[WC] hexagonal tantalum niobium nitride TaNb2N3 (P-62m, #189): unit-cell volume = 64.52 Å³, number of formula units Z = 1
[PET-OMat-S (machine-learned potential)] FeGe (Pm-3m): unit-cell volume = 24.06 Å³, number of formula units Z = 1